| Compound | Space group | Functional | Result |
|---|---|---|---|
| SnLa$_4$GeN | Cmcm | r²SCAN | N(E$_F$) with SOC 0.50 per eV per atom |
| Rh$_5$CoTa$_2$ | Pbam | r²SCAN | N(E$_F$) with SOC 0.49 per eV per atom; E$_{coh}$ (SOC) 6.30 eV per atom |